1. triclinic Eu5Si3O12F (P-1): HSE06 theoretical lowest direct bandgap 0.10 eV
2. cubic OsGe (P213): r2SCAN κ_ph,a (300 K, r2SCAN BTE) 9.04 W/m·K, b-axis lattice thermal conductivity at 300 K from the Boltzmann transport equation with r2SCAN 9.04 W/m·K, lattice contribution to the c-axis thermal conductivity at 300 K from Boltzmann transport theory at the r2SCAN level 9.04 W/m·K, MFP below which phonons contribute 50% of κ_lat at 300 K (r²SCAN, BTE) 43.4 nm, directionally averaged lattice thermal conductivity κ_l at 300 K for a monoisotopic composition (Peierls–Boltzmann equation, r2SCAN) 9.19 W/m·K, four-phonon (4ph) share of scattering among the phonons responsible for heat transport at 300 K from the Peierls–Boltzmann equation in r2SCAN 4.6 %
3. CsH(100) [Fm-3m] on BaSiF6(10-10) [R-3m]: r2SCAN+rVV10 work per unit area to separate the interface into two free surfaces 0.290 J m⁻², shortest interatomic distance across the interface 2.60 Å, interface dipole Δ -1.04 eV
4. WV3Se8, neutral vacancy on the selenium sublattice (site 3 of 4) in a sheet, 36-atom supercell: PBEsol work function 5.39 eV
5. PbxHg1−xTe (x = 0.867) (Fm-3m), random-alloy phase: r2SCAN+rVV10 mean Pb–Te NN distance 3.25 Å, mean Hg–Te NN distance 3.18 Å
6. Sc6In5Sn (Immm): r2SCAN magnitude of the spin contribution to the scandium magnetic moment in the presence of SOC 0.42 μ_B
7. cubic Sn6SiO8 (F-43m), vacancy on the oxygen sublattice, 16e site at (0.9, 0.9, 0.9), most favorable growth conditions for the defect: r2SCAN with HSE06 band edges (remark: further charges may be stable; The perfect crystal gains by a distortion that a defect or a carrier set off in another calculation, so it is probably unstable at 0 K, and these numbers are for the undistorted form) defect formation energy with E_F halfway between the VBM and CBM 0.92 eV
8. rhombohedral AcMgGeBr (R-3m): r2SCAN+rVV10 electron affinity (EA) of a single layer 3.47 eV, monolayer thickness t (top to bottom atomic plane) 10.83 Å, strain ε of the layer when freed from the bulk -0.3 %, interlayer distance in the bulk crystal 13.60 Å, minimum interatomic separation between neighbouring layers 3.86 Å
9. monoclinic BaCa5Te6 (C2/m), vacancy on the barium sublattice, optimal growth conditions for forming the defect: r2SCAN+rVV10 with HSE06 band edges energy of formation for net charge +2 with the electron chemical potential at the VBM 1.46 eV, energy of formation for net charge -1 with the electron chemical potential at the VBM 2.37 eV, energy of formation for net charge -2 with the electron chemical potential at the VBM 2.86 eV
10. cubic Rb2NaRhF6 (Fm-3m): r2SCAN formation energy per atom -2.66 eV atom⁻¹
11. Bi4SeS5 (C2/m), interstitial Ga: a hydrogen-like model (on r2SCAN+rVV10's band mass) (remark: a hydrogen-like estimate) position of the defect's donor level below E_CBM 0.00 eV
12. hexagonal Ta5S8 (P63/mmc): r2SCAN magnetization M 0.09 μB/atom
13. chalcopyrite Ga2SbAs: r2SCAN per-axis u_rms of Ga at T = 0 K 4.4 pm, per-axis u_rms of Ga at T = 300 K 9.8 pm, per-axis u_rms of As at T = 0 K 4.1 pm, per-axis u_rms of As at T = 300 K 8.9 pm, per-axis u_rms of Sb at T = 0 K 3.7 pm, per-axis u_rms of Sb at T = 300 K 9.1 pm
14. LaTi3NbN5 (Pmm2): r2SCAN mean atomic volume 11.4 Å^3/atom
15. Pt(100) [Fm-3m] on Pd13Te3(100) [Fd-3m]: r2SCAN+rVV10 work per unit area to separate the interface into two free surfaces 3.45 J m⁻², shortest interatomic distance across the interface 2.65 Å, CPD 1.07 eV
16. orthorhombic LiTiO2 (Fddd): r2SCAN+U theoretical lowest direct bandgap 0.26 eV
17. monoclinic La3RuBi (Pm): r2SCAN+rVV10 density of states at the Fermi energy 0.69 per eV per atom
18. tetragonal ScTiRh4Al2 (P4/mmm): r2SCAN bulk modulus B 196 GPa
19. tetragonal Mg14TiVO16 (P4/mmm): r2SCAN+U formation energy per atom -2.93 eV atom⁻¹
20. TiMoCN (P-6): optB88-vdW theoretical VBM–CBM gap 0.00 eV
21. tetragonal Sr3Lu2O5Te (P4/mmm): SevenNet-l3i5 (machine-learned potential) elastic stiffness constant C44 22.10 GPa, polycrystalline Poisson's ratio ν (Hill average) 0.323, longitudinal wave velocity of the polycrystalline aggregate 4.319 km s⁻¹, transverse sound velocity v_t of the polycrystalline aggregate 2.209 km s⁻¹, elastic Debye temperature θ_D 275.4 K
22. orthorhombic Rh3AsP (I212121): r2SCAN+rVV10+SOC mean atomic volume 14.5 Å^3/atom
23. AgIn0.5Al0.5Te2 (I-42d), random alloy: HSE06 theoretical SOC-corrected band gap 1.30 eV, theoretical bowing constant of the band gap 0.34 eV
24. SrAu8Zn4 (I4/mmm): r2SCAN shear elastic modulus 17.0 GPa, modulus of elasticity 48.6 GPa, Poisson's ratio ν 0.43, density 13.8 g/cm^3, bulk modulus B 111 GPa, A_U 4.9
25. BeAg2GeS4 (I-4): PET-OMAD-S (machine-learned potential) (remark: without LO-TO splitting) top zone-centre optical mode 521 cm⁻¹
26. cesium sodium iron chloride double perovskite (110), d_slab = 7.3 Å: r2SCAN+rVV10 surface electron affinity (EA) 5.00 eV
27. GaAl3N2Sb2 (Cmm2), Se substituting for Sb, 1 in 8: PBEsol substitution energy -0.93 eV
28. hexagonal W3MoTe8 (P-6m2): r2SCAN+rVV10 number of 5d electrons per tungsten atom in filled states 5.2, band center ε_5d − E_VBM of occupied W states -2.47 eV, number of 4d electrons per molybdenum atom in filled states 5.4, band center ε_4d − E_VBM of occupied Mo states -2.38 eV, number of 5s electrons per tellurium atom in filled states 1.8, band center ε_5s − E_VBM of occupied Te states -11.43 eV
29. γ-erbium pyrosilicate, T/K = 600: r2SCAN median free path ℓ of the phonons that carry heat 25 nm, median v_g of heat-carrying phonons 2.9 km s⁻¹, median heat-carrier lifetime 7.2 ps
30. monoclinic MgCdSe2 (Cm), lithium incorporated on the cadmium sublattice (site 2 of 2), site fraction 1/8: PBEsol (remark: doubtful: it relaxed to a cell whose proportions differ from the given one's by over 8%) theoretical largest gap near E_F 1.577 eV, theoretical electronic gap between occupied and empty levels 0.000 eV
31. tetragonal AlTi4Mo5 (P4/mmm): r2SCAN density 7.386 g/cm^3, mean nearest-neighbor separation 2.719 Å, a-axis length 3.258 Å, c 14.79 Å, mean distance between the Ti site and its first-shell neighbors 2.867 Å
32. orthorhombic Rh3Te2 (Cmcm): r2SCAN Rh 4d contribution to N(E_F) in states per eV per Rh atom 0.79, Te 5s contribution to N(E_F) in states per eV per Te atom 0.052, Te 5p contribution to N(E_F) in states per eV per Te atom 0.28